BaNi5Ge3 (Cmcm, No. 63), interstitial hydrogen atom (H_i) by r2SCAN (remark: in a cell of 36 atoms) => binding energy of one added H atom 0.22 eV, volume that one added H atom takes up 2.6 Å³
Ba2MnO3F (P4/nmm), at 300 K by r2SCAN+U => lattice thermal conductivity 3.3 W/(m K), isotopically pure lattice thermal conductivity 3.3 W/(m K), lattice thermal conductivity in 100 nm grains 2.7 W/(m K), lattice thermal diffusivity 1.4 mm²/s, isochoric heat capacity 2.34 MJ/(m³ K), heat capacity weighted anharmonic linewidth percent of frequency 3.7